{"compound": "KMo3Se3", "space_group": "P63/m", "method": "r²SCAN", "lowest zone-center optical phonon frequency [cm-1]": 40, "frequency of the highest optical mode at q = 0 neglecting LO–TO splitting [cm-1]": 300}